First-principles data

compound & space group & method & result \\
\hline
HfTa10O25 & P-4m2, tetragonal & r²SCAN & volume of the unit cell 491.4 Å³; number of formula units Z 1 \\
YB3C & P4/mbm, tetragonal & r²SCAN & volume of the conventional unit cell (Z = 4) 189.4 Å³ \\
SmCd2Pb & P4/mmm & r²SCAN+rVV10 & cell volume 99.80 Å³; number of formula units Z 1 \\
AgNi4Sn & F-43m, cubic & rMS-RPBEl & unit cell volume (Z = 4) 314.8 Å³ \\
InAlO3 & R3, rhombohedral & GGA-PBEsol & cell volume (hexagonal axes, Z = 6) 325.9 Å³; volume per atom 10.86 Å³ \\
SiC & P4_2/mnm, tetragonal & HSE06 & cell volume V 85.76 Å³; number of atoms in the cell 8 \\
ScS3 & P2_1/m, monoclinic & r²SCAN+D3(BJ) & unit cell volume (8 atoms) 138.7 Å³ \\
ZrNi6Si6 & P6/mmm, hexagonal & GGA-PBEsol & cell volume (13 atoms) 156.4 Å³ \\
Zr5In4 & I4/mmm, tetragonal & r²SCAN & unit cell volume (Z = 2) 404.8 Å³; volume per atom 22.49 Å³ \\
Mg2ZnAs2 & Ibam, orthorhombic & r²SCAN & volume of the unit cell (Z = 4) 393.7 Å³ \\
In4SbAs3 & P-43m & r²SCAN+rVV10 & volume of the conventional unit cell (8 atoms) 237.8 Å³; volume per atom 29.72 Å³ \\
CaMgAl3 & I-4m2 & r²SCAN & cell volume V (10 atoms) 221.6 Å³ \\